DFT results

Task: estimate the r²SCAN result for Y4Co3Ge8 in Pmm2.
Answer: elastic shear modulus 50.3 GPa, Young's modulus of elasticity 129 GPa, Poisson's ratio (μ) 0.29, mass density 6.75 g cm⁻³, bulk modulus of elasticity 101 GPa and universal anisotropy index A^U 0.10

Q: What does r²SCAN give for orthorhombic NbAl₂ in Cmmm, No. 65?
A: The elastic shear modulus is 88 GPa and the Young's modulus of elasticity is 217 GPa.

Q: What does r2SCAN+rVV10 give for triclinic KC₄O₃SF₉ in P1̄, No. 2?
A: The elastic shear modulus is 7.9 GPa, the Young's modulus of elasticity is 20.7 GPa, the Poisson's ratio (μ) is 0.31, the mass density is 2.51 g cm⁻³, the bulk modulus of elasticity is 17.9 GPa and the universal anisotropy index A^U is 1.0.

Q: What does r²SCAN give for tetragonal ordered Ge₀.₇₅Si₀.₂₅ in P4̄m2, No. 115?
A: The elastic shear modulus is 59.5 GPa, the Young's modulus of elasticity is 142 GPa, the Poisson's ratio (μ) is 0.20, the mass density is 4.63 g cm⁻³, the bulk modulus of elasticity is 77.9 GPa and the universal anisotropy index A^U is 0.28.

Q: What does r2SCAN+rVV10 give for rhombohedral Cs₈HgTl₄In₆ in R3c, No. 161?
A: The elastic shear modulus is 7 GPa and the Young's modulus of elasticity is 17 GPa.

Task: estimate the r²SCAN result for Co5Ni4 in I4/mmm.
Answer: elastic shear modulus 100 GPa, Young's modulus of elasticity 261 GPa, Poisson's ratio (μ) 0.31, mass density 9.22 g cm⁻³, bulk modulus of elasticity 224 GPa and universal anisotropy index A^U 1.8

Q: What does r²SCAN give for rhombohedral Ag₃Sc₃TiS₈ in R3̄m, No. 166?
A: The elastic shear modulus is 13.2 GPa, the Young's modulus of elasticity is 37.2 GPa, the Poisson's ratio (μ) is 0.41, the mass density is 4.17 g cm⁻³, the bulk modulus of elasticity is 67.0 GPa and the universal anisotropy index A^U is 39.

Measurements on ZrO2 (P42/nmc) find a Young's modulus of 205 GPa (298 K, partially stabilised with 3 mol% Y2O3). Measurements on ZrO2 (phase not stated) find a shear modulus of 95 GPa (ceramic, 298 K, dense, CaO-stabilised).
Task: estimate the r²SCAN result for tetragonal ZrO₂.
Answer: elastic shear modulus 71 GPa and Young's modulus of elasticity 188 GPa

Task: estimate the r²SCAN result for tetragonal Cu₄Sb in I4/m, No. 87.
Answer: elastic shear modulus 27.9 GPa, Young's modulus of elasticity 77.7 GPa, Poisson's ratio (μ) 0.39, mass density 9.06 g cm⁻³, bulk modulus of elasticity 121 GPa and universal anisotropy index A^U 2.1

Task: estimate the r²SCAN result for tetragonal LaCu₃Si in I4mm, No. 107.
Answer: elastic shear modulus 17.8 GPa, Young's modulus of elasticity 50.6 GPa, Poisson's ratio (μ) 0.42, mass density 6.95 g cm⁻³, bulk modulus of elasticity 104 GPa and universal anisotropy index A^U 34

Q: What does r²SCAN give for tetragonal KNi₂S₂ in I4/mmm, No. 139?
A: The elastic shear modulus is 29.8 GPa, the Young's modulus of elasticity is 74.4 GPa, the Poisson's ratio (μ) is 0.25, the mass density is 4.06 g cm⁻³, the bulk modulus of elasticity is 47.8 GPa and the universal anisotropy index A^U is 0.42.

Task: estimate the r²SCAN result for hexagonal BaPt₄Al₆ in P6̄m2, No. 187.
Answer: elastic shear modulus 56.9 GPa, Young's modulus of elasticity 150 GPa, Poisson's ratio (μ) 0.31, mass density 9.28 g cm⁻³, bulk modulus of elasticity 134 GPa and universal anisotropy index A^U 0.02